## Cs3Cd2SnF9 [P-3m1]
r²SCAN results
energy above the convex hull: 44 meV atom⁻¹
crystal binding energy relative to isolated atoms: 3.70 eV/atom
crystal density: 5.33 g/cc
E_form (SOC): -2.677 eV/atom

## BeLi4Br6 [Cc]
r²SCAN+rVV10 results
energy above the convex hull: 16 meV atom⁻¹
crystal binding energy relative to isolated atoms: 3.31 eV/atom
crystal density: 3.24 g/cc

## BaGa2P4O14 [P-1]
r²SCAN results
energy above the convex hull: 0.0 meV atom⁻¹
crystal binding energy relative to isolated atoms: 5.42 eV/atom
crystal density: 3.78 g/cc

## ZnLi2I3Br [Pmn2_1]
r²SCAN+rVV10 results
energy above the convex hull: 28 meV atom⁻¹
crystal binding energy relative to isolated atoms: 2.68 eV/atom
crystal density: 3.97 g/cc
E_form (SOC): -1.134 eV/atom